First-principles data

[r²SCAN] B₆Nb₂Ta₃ in #65: principal EFG component Vzz at the Nb site = 1.94 ×10²¹ V/m², Nb-site field-gradient asymmetry parameter = 0.96, Nb quadrupolar coupling constant CQ (absolute value) = 15.0 MHz, position of the highest-frequency peak in the niobium NQR spectrum = 2.31 MHz
[r²SCAN] M-type lutetium tantalate: principal EFG component Vzz at the Lu site = -7.23 ×10²¹ V/m², Lu-site field-gradient asymmetry parameter = 0.84, Lu quadrupolar coupling constant CQ (absolute value) = 610 MHz, position of the highest-frequency peak in the lutetium NQR spectrum = 121 MHz, principal EFG component Vzz at the Ta site = -26.7 ×10²¹ V/m², Ta-site field-gradient asymmetry parameter = 0.26
[r²SCAN] GaPtV in #11: principal EFG component Vzz at the V site = -0.49 ×10²¹ V/m², V-site field-gradient asymmetry parameter = 0.27, V quadrupolar coupling constant CQ (absolute value) = 0.619 MHz, position of the highest-frequency peak in the vanadium NQR spectrum = 0.132 MHz, principal EFG component Vzz at the Ga site = -5.33 ×10²¹ V/m², Ga-site field-gradient asymmetry parameter = 0.01
[r²SCAN] Ga₄Pd₃SnSr₂ in #115: principal EFG component Vzz at the Sr site = 2.57 ×10²¹ V/m², Sr-site field-gradient asymmetry parameter = 0.62, Sr quadrupolar coupling constant CQ (absolute value) = 18.9 MHz, position of the highest-frequency peak in the strontium NQR spectrum = 3.06 MHz, principal EFG component Vzz at the Sn site = -10.5 ×10²¹ V/m², Sn-site field-gradient asymmetry parameter = 0.00
[r2SCAN+rVV10] Cd(H₂PO₃)₂·H₂O in #2: principal EFG component Vzz at the Cd site = 4.22 ×10²¹ V/m², Cd-site field-gradient asymmetry parameter = 0.13
[r²SCAN] AlBa₃O₅ in #140: principal EFG component Vzz at the Al site = -1.22 ×10²¹ V/m², Al-site field-gradient asymmetry parameter = 0.00, Al quadrupolar coupling constant CQ (absolute value) = 4.33 MHz, position of the highest-frequency peak in the aluminum NQR spectrum = 1.30 MHz
[r²SCAN] Ca₂InO₆Ta in #14: principal EFG component Vzz at the Ca site = -2.51 ×10²¹ V/m², Ca-site field-gradient asymmetry parameter = 0.38, Ca quadrupolar coupling constant CQ (absolute value) = 2.48 MHz, position of the highest-frequency peak in the calcium NQR spectrum = 0.523 MHz, principal EFG component Vzz at the In site = -2.04 ×10²¹ V/m², In-site field-gradient asymmetry parameter = 0.97
[r2SCAN+U] barium chromate(V) in #5: principal EFG component Vzz at the Cr site = 8.50 ×10²¹ V/m², Cr-site field-gradient asymmetry parameter = 0.43, Cr quadrupolar coupling constant CQ (absolute value) = 30.8 MHz, position of the highest-frequency peak in the chromium NQR spectrum = 15.9 MHz
[r2SCAN+rVV10] C₁₇H₁₃F₃N₂O₃S in #2: principal EFG component Vzz at the S site = 2.87 ×10²¹ V/m², S-site field-gradient asymmetry parameter = 0.23, S quadrupolar coupling constant CQ (absolute value) = 4.81 MHz, position of the highest-frequency peak in the sulfur NQR spectrum = 2.43 MHz
[r2SCAN+rVV10] Br₆CdCsRu in #5: principal EFG component Vzz at the Cd site = 2.21 ×10²¹ V/m², Cd-site field-gradient asymmetry parameter = 0.47, principal EFG component Vzz at the Ru site = 16.6 ×10²¹ V/m², Ru-site field-gradient asymmetry parameter = 0.38, Ru quadrupolar coupling constant CQ (absolute value) = 184 MHz, position of the highest-frequency peak in the ruthenium NQR spectrum = 53.8 MHz
[r²SCAN] C₃Cr₄Ga₃Sc₂ in #15: principal EFG component Vzz at the Sc site = -1.09 ×10²¹ V/m², Sc-site field-gradient asymmetry parameter = 0.77, Sc quadrupolar coupling constant CQ (absolute value) = 5.81 MHz, position of the highest-frequency peak in the scandium NQR spectrum = 1.17 MHz
[r²SCAN] KNaNbO₅Pr in #129: principal EFG component Vzz at the K site = 1.73 ×10²¹ V/m², K-site field-gradient asymmetry parameter = 0.00, K quadrupolar coupling constant CQ (absolute value) = 2.52 MHz, position of the highest-frequency peak in the potassium NQR spectrum = 1.26 MHz, principal EFG component Vzz at the Na site = 0.68 ×10²¹ V/m², Na-site field-gradient asymmetry parameter = 0.00
[r²SCAN] Ca2Pd6GeB in R-3m: principal EFG component Vzz at the Ca site = 0.82 ×10²¹ V/m², Ca-site field-gradient asymmetry parameter = 0.00, Ca quadrupolar coupling constant CQ (absolute value) = 0.811 MHz, position of the highest-frequency peak in the calcium NQR spectrum = 0.174 MHz, principal EFG component Vzz at the Pd site = -7.14 ×10²¹ V/m², Pd-site field-gradient asymmetry parameter = 0.31
[r²SCAN] GdPS in #62: principal EFG component Vzz at the P site = -11.2 ×10²¹ V/m², P-site field-gradient asymmetry parameter = 0.62
[r²SCAN] Ag3InF6 in R-3c: principal EFG component Vzz at the Ag site = 5.95 ×10²¹ V/m², Ag-site field-gradient asymmetry parameter = 0.30, principal EFG component Vzz at the In site = -3.05 ×10²¹ V/m², In-site field-gradient asymmetry parameter = 0.00, In quadrupolar coupling constant CQ (absolute value) = 56.9 MHz, position of the highest-frequency peak in the indium NQR spectrum = 9.49 MHz
[r²SCAN] Ba₂CuPtZn₆ in #166: principal EFG component Vzz at the Ba site = -8.73 ×10²¹ V/m², Ba-site field-gradient asymmetry parameter = 0.00, Ba quadrupolar coupling constant CQ (absolute value) = 49.8 MHz, position of the highest-frequency peak in the barium NQR spectrum = 24.9 MHz, principal EFG component Vzz at the Cu site = 0.64 ×10²¹ V/m², Cu-site field-gradient asymmetry parameter = 0.00
[r²SCAN] InTi4S8 in F-43m: principal EFG component Vzz at the In site = -0.02 ×10²¹ V/m², principal EFG component Vzz at the Ti site = 1.27 ×10²¹ V/m², Ti-site field-gradient asymmetry parameter = 0.05, Ti quadrupolar coupling constant CQ (absolute value) = 7.56 MHz, position of the highest-frequency peak in the titanium NQR spectrum = 1.62 MHz
[r²SCAN] Mg₄Sn₂Sr in #136: principal EFG component Vzz at the Sr site = -0.59 ×10²¹ V/m², Sr-site field-gradient asymmetry parameter = 0.63, Sr quadrupolar coupling constant CQ (absolute value) = 4.31 MHz, position of the highest-frequency peak in the strontium NQR spectrum = 0.696 MHz, principal EFG component Vzz at the Mg site = 0.70 ×10²¹ V/m², Mg-site field-gradient asymmetry parameter = 0.46
[r²SCAN] Ag₆Ga₃Sr₂ in #167: principal EFG component Vzz at the Sr site = 1.80 ×10²¹ V/m², Sr-site field-gradient asymmetry parameter = 0.00, Sr quadrupolar coupling constant CQ (absolute value) = 13.3 MHz, position of the highest-frequency peak in the strontium NQR spectrum = 2.22 MHz, principal EFG component Vzz at the Ag site = 10.4 ×10²¹ V/m², Ag-site field-gradient asymmetry parameter = 0.72
[r²SCAN] Ca₃CuZn₃ in #12: principal EFG component Vzz at the Cu site = 1.08 ×10²¹ V/m², Cu-site field-gradient asymmetry parameter = 0.71, Cu quadrupolar coupling constant CQ (absolute value) = 5.73 MHz, position of the highest-frequency peak in the copper NQR spectrum = 3.09 MHz
[r2SCAN+rVV10] C₆H₇Cl₂N in #2: principal EFG component Vzz at the N site = 1.80 ×10²¹ V/m², N-site field-gradient asymmetry parameter = 0.07, N quadrupolar coupling constant CQ (absolute value) = 0.890 MHz, position of the highest-frequency peak in the nitrogen NQR spectrum = 0.682 MHz
[r²SCAN] GaMgRh in #187: principal EFG component Vzz at the Mg site = 0.32 ×10²¹ V/m², Mg-site field-gradient asymmetry parameter = 0.00, Mg quadrupolar coupling constant CQ (absolute value) = 1.52 MHz, position of the highest-frequency peak in the magnesium NQR spectrum = 0.456 MHz, principal EFG component Vzz at the Rh site = -4.31 ×10²¹ V/m², Rh-site field-gradient asymmetry parameter = 0.00